Calculated properties

With r2SCAN, we obtain for Cu2PtSn in Pmmn a 3d-projected electron count per Cu site in the occupied bands of 9.8, a normalized first moment of the occupied Cu 3d projected density of states about E_F of -3.05 eV, a 5d-projected electron count per Pt site in the occupied bands of 9.2, a normalized first moment of the occupied Pt 5d projected density of states about E_F of -3.63 eV, a 5s-projected electron count per Sn site in the occupied bands of 1.5 and a normalized first moment of the occupied Sn 5s projected density of states about E_F of -8.36 eV.
With r2SCAN, we obtain for a (201)-oriented tetragonal Sc2CuSi2 surface in P4/mbm a surface energy γ of 1.4 J/m².
With r2SCAN+rVV10, we obtain for rhombohedral Cu3As2 in R32 a magnetic moment of 0.0 Bohr magnetons per atom.
Calculations on monoclinic KPrGeSe4 in P21 with r2SCAN+rVV10 and r2SCAN yield a max. thickness-shear k² of 1.6 %, a largest effective transverse piezoelectric coefficient of a clamped film of 0.17 C m⁻² and a largest energy harvesting figure of merit e_31,f²/ε of 0.37 GPa.
Experiment gives ZnO (P63mc) a band gap of 3.4 eV (0 K). With PBEsol, we obtain for tetragonal ZnO in I4/m a calculated band gap of 1.1 eV.
With r2SCAN with spin–orbit coupling, we obtain for orthorhombic MnN in Pmmn a magnetic anisotropy energy density of 1.51 MJ/m³ and an E_MCA of 0.22 meV per magnetic atom.
Calculations on the (110) surface of BiAsSe in Pnma (3.5 Å film) with HSE06 yield a calculated band gap of 0.8 eV.
Calculations on monoclinic ordered Sn0.25Ge0.75O2 in P2/m with r2SCAN yield a unit-cell parameter a of 4.483 angstrom, a b of 2.958 angstrom and a lattice constant c of 9.024 angstrom.
With r2SCAN, we obtain for Au5Zn4Sn in P4/mmm a 5d-projected electron count per Au site in the occupied bands of 9.8, a normalized first moment of the occupied Au 5d projected density of states about E_F of -5.16 eV, a 3d-projected electron count per Zn site in the occupied bands of 10, a normalized first moment of the occupied Zn 3d projected density of states about E_F of -8.02 eV, a 5s-projected electron count per Sn site in the occupied bands of 1.7 and a normalized first moment of the occupied Sn 5s projected density of states about E_F of -6.84 eV.
Calculations on triclinic C34H42Cl2N2 in P-1 with HSE06 yield a calculated band gap of 4.7 eV.
Calculations on a neutral Ti vacancy (site 1 of 2) in Ti4AlSiC2 in P-6m2 (32-atom cell, from the pure elements) with r2SCAN+rVV10 yield a formation energy E_f of 5.4 eV.
Calculations on half-Heusler TaRhSn (temperature: 600, carriers: holes, doping: 19) with AMSET, without screening, in r2SCAN with spin-orbit coupling yield a p-type carrier mobility at 600 K computed with AMSET of 14 cm2/V·s, a Seebeck coefficient calculated with AMSET at 600 K and a hole concentration of 10¹⁹ cm⁻³ of 599 uV/K and a p-type PF_max (AMSET, 600 K) of 84.5 μW/(cm K²).
Calculations on CB electrons in rhombohedral CdGa4P4S in R3m with HSE06 with spin–orbit coupling yield a peak τ-scaled power factor σS²/τ at 300 K of 25 ×10¹⁰ W/(m K² s), a peak τ-scaled power factor σS²/τ at 600 K of 55 ×10¹⁰ W/(m K² s) and a peak τ-scaled power factor σS²/τ at 900 K of 92 ×10¹⁰ W/(m K² s).
Calculations on rhombohedral CeOI2 in R3m with r2SCAN+rVV10 yield an electric field gradient V_zz at O of -2.06 ×10²¹ V/m², an EFG asymmetry parameter η at the O site of 0.00, an O quadrupolar coupling magnitude of 1.28 MHz and a highest nuclear quadrupole resonance frequency of oxygen of 0.383 MHz.
Calculations on monoclinic CrTa2O6 in P21/c with r2SCAN+U yield a magnetic moment of 0.0 Bohr magnetons per atom.
With AM05, we obtain for Cu substituting for Co in C15 TiCo2 in Fd-3m (1 in 16) a mean density of states in a window of roughly ±0.4 eV centred on E_F of 1.415 states/eV per atom.
Calculations on Fe3B in Pnma (+1% uniaxial strain along [001]) with HSE06 yield a mean density of states in a window of roughly ±0.4 eV centred on E_F of 0.317 states/eV per atom, an electron spin polarization in an energy window around E_F of -28.83 % and a largest atomic spin magnetic moment of 3.058 μ_B.
With r2SCAN, we obtain for neutral v(Fe) in D03 Fe3Co in Fm-3m (4a site (0, 0, 0), Fe-rich conditions) a formation energy E_f of 1.7 eV.
With r2SCAN with HSE06 band edges, we obtain for the In2AsP(110)/K interface (remark: this method failed a lab check: a barrier's change between two contacts on one III–V crystal; this method failed a lab check: a barrier's change between two nitrides or other such compounds on Si or Ge) an electron injection barrier of -0.152 eV and a hole injection barrier of 0.903 eV.
With r2SCAN, we obtain for AcGaF6 in R-3m a lowest optical phonon frequency at Γ (imaginary shown as negative) of -58.28 cm⁻¹.
Calculations on monoclinic Sr3Pb2SnSe6 in C2/m with r2SCAN+rVV10 yield a convex hull distance ΔE_hull of 42 meV per atom, an E_coh per atom of 4.10 eV atom⁻¹, a density of 5.94 g/cc and a DFT+SOC formation energy of -1.416 eV atom⁻¹.
With r2SCAN, we obtain for Mn3RuSi4 in R3 a modulus of rigidity of 108 GPa and a Young's modulus of elasticity of 271 GPa.
Calculations on rhombohedral Sc6IrO12 in R-3 with r2SCAN yield an average volume per atom of 11 Å^3/atom.
With r2SCAN, we obtain for tetragonal Cu5Ag3 in P4/mmm a 450 nm reflectance of 65 %, a 550 nm reflectance of 71 %, a 633 nm reflectance of 81 % and a 650 nm reflectance of 83 %.